First-principles data

the tantalum hafnium silicide TaHfSi in No. 69 was studied in DFT (LDA), where its unit cell volume equals 395.0 Å³ and its number of formula units Z equals 8.
Within SCAN+rVV10, HfP2O6F2 in No. 164 is found to have a unit cell volume of 144.3 Å³, a number of atoms in the cell of 11 and a volume per atom of 13.12 Å³.
the sodium indium sulfide NaInS2 in No. 166 was studied in DFT-PBEsol, where its unit cell volume (hexagonal axes, Z = 3) equals 248.9 Å³.
the calcium titanium antimonide CaTiSb2 in No. 160 was studied in AM05, where its unit cell volume (hexagonal axes, Z = 3) equals 311.5 Å³.
Within DFT (LDA), the hafnium titanium silicide HfTi3Si4 in No. 6 is found to have a unit cell volume of 118.0 Å³, a number of formula units Z of 1 and a volume per atom of 14.76 Å³.
Within r2SCAN+U, Ba3CuV4(PO4)8 in No. 1 is found to have a unit cell volume (48 atoms) of 650.4 Å³.
Sr2ZrHfO6 in Pmm2 was studied in SevenNet-l3i5 (machine-learned potential), where its unit cell volume equals 145.5 Å³, its number of atoms in the cell equals 10 and its volume per atom equals 14.55 Å³.
the cadmium zinc sulfide CdZn5S6 in No. 146 was studied in DFT-PBEsol, where its unit cell volume (hexagonal axes) equals 721.7 Å³ and its number of formula units Z equals 3.
SnSiO4 in No. 82 was studied in mBEEF, where its unit cell volume equals 217.2 Å³ and its number of atoms in the cell equals 12.
beta-silver aluminate was studied in DFT-r2SCAN, where its unit cell volume equals 203.7 Å³, its number of atoms in the cell equals 16 and its volume per atom equals 12.73 Å³.
Within DFT-r2SCAN, the europium titanium oxide Eu4Ti3O10 in No. 139 is found to have a unit cell volume (34 atoms) of 423.0 Å³.
copper aluminum oxide in No. 33 was studied in SevenNet-0 (machine-learned potential), where its unit cell volume equals 184.6 Å³ and its number of atoms in the cell equals 16.
La4Pd3PtGe4N4 in I-42m was studied in PET-OMat-S (machine-learned potential), where its unit cell volume equals 569.9 Å³ and its number of formula units Z equals 2.
the strontium titanium lead oxide Sr2TiPbO6 in No. 123 was studied in DFT-PBE, where its unit cell volume equals 139.5 Å³ and its number of formula units Z equals 1.
C22H42Si2 in No. 2 was studied in r2SCAN+rVV10, where its unit cell volume equals 551.1 Å³ and its number of atoms in the cell equals 66.
Within DFT-PBE, InHF2 in No. 123 is found to have a unit cell volume (4 atoms) of 67.11 Å³.